Q: What does r²SCAN give for orthorhombic Zr-Mo-Ir compound Zr6MoIr5 (Cmmm)?
A: The spectral reflectance R(λ) at 450 nm is 50 %, the spectral reflectance R(λ) at 550 nm is 52 %, the spectral reflectance R(λ) at 633 nm is 54 % and the spectral reflectance R(λ) at 650 nm is 54 %.

Task: estimate the r²SCAN result for monoclinic Y-Rh-Ga compound Y2Rh2Ga (C2/c).
Answer: spectral reflectance R(λ) at 450 nm 49 %, spectral reflectance R(λ) at 550 nm 51 %, spectral reflectance R(λ) at 633 nm 52 % and spectral reflectance R(λ) at 650 nm 53 %

Task: estimate the r²SCAN result for orthorhombic scandium ruthenium boride ScRu3B4 (Cmcm).
Answer: spectral reflectance R(λ) at 450 nm 49 %, spectral reflectance R(λ) at 550 nm 51 %, spectral reflectance R(λ) at 633 nm 52 % and spectral reflectance R(λ) at 650 nm 52 %

Task: estimate the r²SCAN result for ZrMnFe (Imma).
Answer: spectral reflectance R(λ) at 450 nm 56 %, spectral reflectance R(λ) at 550 nm 60 %, spectral reflectance R(λ) at 633 nm 58 % and spectral reflectance R(λ) at 650 nm 58 %